Calculated properties

Cu2AgZn8 (space group C2/m, No. 12); r²SCAN; EFG Vzz (Cu) -0.78 ×10²¹ V/m²; asymmetry parameter of the electric field gradient at Cu 0.92; absolute value of the nuclear quadrupole coupling constant of copper 4.14 MHz; highest pure quadrupole resonance frequency of copper 2.34 MHz; EFG Vzz (Ag) -1.30 ×10²¹ V/m²; asymmetry parameter of the electric field gradient at Ag 0.11